First-principles data

PET-OMat-S (machine-learned potential) run on tetragonal MgIn2Te4 [No. 111] finished: ΔH_f = -0.50 eV atom⁻¹
r²SCAN with HSE06 band edges run on SnGe3O8 [Immm], Ge vacancy, site 2b at 0 0.5 0.5, in the growth that favours it most (remark: further charges may be stable) finished: E_form at the VBM (q = +2) = 6.75 eV, E_form at the VBM (q = +1) = 6.95 eV, E_form at the VBM (q = 0) = 8.05 eV, E_form at the VBM (q = -1) = 9.92 eV, E_form at the VBM (q = -2) = 11.42 eV, E_form at the VBM (q = -3) = 13.14 eV